Simulation summary

At the r2SCAN level, the La-Ir-Ag compound La₂Ir₂Ag (Immm, orthorhombic) (remark: elastically unstable) shows an elastic constant C44 of 13.3 GPa, an elastic constant C55 of 26.0 GPa and an elastic constant C66 of -3.3 GPa.
According to r2SCAN+SOC, Ag₂GeHgS₃Se (Cm, monoclinic) (remark: The undoped crystal's own electrons and holes change the coefficient by 10 μV/K or more up to 10¹⁹ per cm³ at 600 K and up to 10²⁰ at 900 K, and the second set's often at heavier doping and lower temperature too. Those values, of which some even have their sign reversed, hang on the gap, and on giving electrons and holes the same relaxation time. r2SCAN usually makes a gap too narrow. HSE06 gives these bands a gap of 1.04 eV) has a σ/τ (no doping, third principal direction, T = 300 K) of 0.00053 ×10¹⁸ per Ω m s, a σ/τ (no doping, third principal direction, T = 600 K) of 0.092 ×10¹⁸ per Ω m s and a σ/τ (no doping, third principal direction, T = 900 K) of 0.59 ×10¹⁸ per Ω m s.
At the r2SCAN+rVV10 shifted to the HSE06 gap level, the cesium gallium bromide Cs₅GaBr₆ (C2/m, monoclinic) shows a direct absorption onset at α = 1 μm⁻¹ of 4.91 eV, a calculated onset–gap separation (E_onset − E_gap) of 0.01 eV, a direct absorption onset at α = 10 μm⁻¹ of 4.99 eV, a coefficient of direct absorption for 589 nm light of 0.00 per μm and a η_max of an ideal 0.5 μm thick solar cell (direct transitions only) of 0.0 %.
According to r2SCAN+rVV10, the francium lithium chloride FrLi₂Cl₃ (Pbcn, orthorhombic) has a V/N of 25.8 A^3/atom.
According to HSE06+D3(BJ), As substituting for S (site 1 of 4) in HfZr2TiS8 (P-3m1) (1 in 24) has a calculated largest energy gap near the Fermi level of 0.683 eV and a calculated energy separation between the highest filled and lowest empty states of 0.000 eV.
According to HSE06, the calcium zinc telluride Ca₂ZnTe₃ (P3̄m1, trigonal) has a calculated direct gap E_g,dir of 2.059 eV and a m_h* (harmonic average over directions) of 0.332 mₑ.
At the PBEsol0+SOC level, Cd₂Mg₂SeTe₃ (R3m, rhombohedral) shows a calculated direct gap E_g,dir of 2.243 eV.
According to HSE06+SOC, negative charge carriers (e⁻) in lithium nitride LiN₃ (C2/m, monoclinic) has a Seebeck coefficient (1e+18 cm⁻³ doping, 300 K) of -588 μV K⁻¹, a Seebeck coefficient (1e+19 cm⁻³ doping, 300 K) of -390 μV K⁻¹, a Seebeck coefficient (1e+20 cm⁻³ doping, 300 K) of -202 μV K⁻¹ and a Seebeck coefficient (1e+21 cm⁻³ doping, 300 K) of -87 μV K⁻¹.
According to r2SCAN+D3(BJ), Se₄TaTe₂Ti₂ (P3m1, trigonal) has a V/N of 24.5 A^3/atom.
At the GW (G0W0@r2SCAN) level, RbK2ReO4 (I-4) (at 15 GPa) shows a calculated energy gap of 4.97 eV.
At the HSE06 level, a N_P center (site 1 of 8) in indium aluminum phosphide In₅Al₃P₈ (Cm, monoclinic) (site fraction 1/16) shows a calculated largest energy gap near the Fermi level of 1.204 eV and a calculated energy separation between the highest filled and lowest empty states of 1.204 eV.
At the r2SCAN level, the Ir-Pd-Al compound IrPdAl₂ (Fm3̄m, cubic) shows an ε_2 at 0.5 eV excluding the intraband (Drude) term of 29, an ε_2 at 0.75 eV excluding the intraband (Drude) term of 30, an ε_2 at 1 eV excluding the intraband (Drude) term of 12, an ε_2 at 1.25 eV excluding the intraband (Drude) term of 7.6, an ε_2 at 1.5 eV excluding the intraband (Drude) term of 7.2 and an ε_2 at 2 eV excluding the intraband (Drude) term of 6.2.
According to r2SCAN+rVV10 with HSE06 band edges, InP(100) on top of AgCl(100) has a hole barrier from the film into the substrate of 0.79 eV and an electron barrier from the substrate into the film of -0.18 eV.
At the r2SCAN+rVV10 level, P6/mmm CoSn(0001) on R-3c LaAlO3(0001) shows a minimum interfacial distance of 2.00 angstrom and an interfacial dipole energy of 1.78 eV.
At the r2SCAN level, the Ca-Ag compound Ca₃Ag₂ (P4/mbm, tetragonal) (remark: metallic, and in good metals electrons carry most of the heat) shows a ratio of bulk to shear moduli (K/G) of 2.54, a longitudinal acoustic velocity of 3.68 km s⁻¹, a transverse sound velocity of 1.87 km s⁻¹, a mean acoustic wave velocity of 2.10 km s⁻¹, a Debye characteristic temperature of 204 K and an amorphous limit of the lattice thermal conductivity of 0.44 W/m-K.
At the r2SCAN level, the La-Co-Zn compound La₃Co₂Zn₉ (Immm, orthorhombic) shows a La 5d orbital occupancy per atom of 3.0, a centroid of the occupied La 5d PDOS (E_F = 0) of -2.14 eV, a La 4f orbital occupancy per atom of 0.2, a centroid of the occupied La 4f PDOS (E_F = 0) of -1.39 eV, a Co 3d orbital occupancy per atom of 7.8 and a centroid of the occupied Co 3d PDOS (E_F = 0) of -2.11 eV.
According to r2SCAN, the Y-Pt-Ag-Al compound Y₂Pt₃AgAl₄ (P4̄m2, tetragonal) has an unscreened Drude plasma energy of 4.71 eV, an unscreened plasma energy (minimum over polarisation directions) of 3.09 eV, an energy of the lowest plasmon mode of 14.72 eV, a plasmonic figure of merit −ε′/ε″ at 633 nm of 0.73, a fraction of incident sunlight absorbed by an opaque specimen of 34 % and a T_lum (film thickness 10 nm) of 36 %.
At the r2SCAN level, Ca5Au4Ga (P4/mmm) (remark: metallic, and in good metals electrons carry most of the heat) shows a ratio of bulk to shear moduli (K/G) of 2.12, a longitudinal acoustic velocity of 3.40 km s⁻¹, a transverse sound velocity of 1.83 km s⁻¹, a mean acoustic wave velocity of 2.04 km s⁻¹, a Debye characteristic temperature of 212 K and an amorphous limit of the lattice thermal conductivity of 0.48 W/m-K.
At the r2SCAN level, corundum-type In₂O₃ (R3̄c, rhombohedral) shows a static dielectric constant κ of 12.1.
At the HSE06 level, the barium lanthanum cobalt oxide BaLa₂CoO₅ (Immm, orthorhombic) shows a largest unsigned sphere-projected magnetic moment among cobalt sites of 2.51 μ_B.
According to HSE06, the manganese tin tantalum sulfide MnSnTaS₆ (P3m1, trigonal) (remark: doubtful: it includes the strain energy of another functional's geometry) has a ΔH_f of -0.67 eV/atom.
According to r2SCAN, a disordered solid solution of LaₓSr₁₋ₓRh₂Ge₂ (x = 0.75) (I4/mmm, tetragonal) has an average La–Rh nearest-neighbor distance of 3.39 angstrom, an average La–Ge nearest-neighbor distance of 3.27 angstrom, an average Sr–Rh nearest-neighbor distance of 3.40 angstrom and an average Sr–Ge nearest-neighbor distance of 3.28 angstrom.
At the r2SCAN+U level, the manganese platinum titanium oxide MnPtTiO₆ (P3̄1c, trigonal) shows a conduction-band effective mass parallel to the ab plane of 2.4 mₑ and an electron mass parallel to the c-axis of 1.5 mₑ.
At the r2SCAN level, the barium gold tin sulfide BaAu₂SnS₄ (C222₁, orthorhombic) shows a ΔH_f of -0.90 eV/atom.
According to HSE06+SOC, hole carriers in GeSi₂Sn (I4̄2d, tetragonal) has a peak τ-scaled power factor σS²/τ at 300 K of 7.5 ×10¹⁰ W/(m K² s), a peak τ-scaled power factor σS²/τ at 600 K of 28 ×10¹⁰ W/(m K² s) and a peak τ-scaled power factor σS²/τ at 900 K of 57 ×10¹⁰ W/(m K² s).
According to r2SCAN, the barium yttrium indium oxide Ba₃YIn₂O₆ (P3̄m1, trigonal) has an ε_2 at 0.5 eV excluding the intraband (Drude) term of 2.4, an ε_2 at 0.75 eV excluding the intraband (Drude) term of 1.3, an ε_2 at 1 eV excluding the intraband (Drude) term of 0.72, an ε_2 at 1.25 eV excluding the intraband (Drude) term of 0.26, an ε_2 at 1.5 eV excluding the intraband (Drude) term of 0.56 and an ε_2 at 2 eV excluding the intraband (Drude) term of 0.80.
According to PBEsol, BaMgNa₂O₈V₂ (P3̄, trigonal) (remark: doubtful) has a m_h* (harmonic average over directions) of 6.412 mₑ.
According to r2SCAN+rVV10, the palladium gold fluoride Pd₂AuF₆ (C2/m, monoclinic) has a ratio of bulk to shear moduli (K/G) of 2.96, a longitudinal acoustic velocity of 2.68 km s⁻¹, a transverse sound velocity of 1.29 km s⁻¹, a mean acoustic wave velocity of 1.45 km s⁻¹, a Debye characteristic temperature of 174 K and an amorphous limit of the lattice thermal conductivity of 0.47 W/m-K.
According to rev-vdW-DF2, Bi4GeSe7 (P-3m1) has a calculated energy gap of 0.27 eV.
According to HSEsol, the chromium carbide Cr₂₃C₆ (Fm3̄m, cubic) has a total magnetic moment per atom of 0.14 μB per atom.
At the r2SCAN+rVV10 level, C18H26N2O10P2 (P-1) shows a density of states effective mass for electrons of 3.2 mₑ, an effective density of states for electrons at T = 300 K of 1.4e+20 cm^-3, an E_CB2 − E_CB1 of 0.36 eV, an effective mass of holes of 8.5 mₑ, a hole DOS mass m_dh of 10 mₑ and an effective density of states in the valence band at 300 K of 8.5e+20 cm^-3.
At the r2SCAN+SOC level, hole carriers in zinc beryllium selenide ZnBeSe₂ (I4̄2d, tetragonal) shows a peak τ-scaled power factor σS²/τ at 300 K of 7.3 ×10¹⁰ W/(m K² s), a peak τ-scaled power factor σS²/τ at 600 K of 26 ×10¹⁰ W/(m K² s) and a peak τ-scaled power factor σS²/τ at 900 K of 53 ×10¹⁰ W/(m K² s).